formula & space group & functional & longitudinal sound speed of a polycrystal [km/s] & shear sound speed of a polycrystal [km/s] & Debye temperature from the elastic constants [K] \\
\hline
CuMg5O6 & C2 & r2SCAN+U, from the elastic constants & 8.65 & 5.11 & 795 \\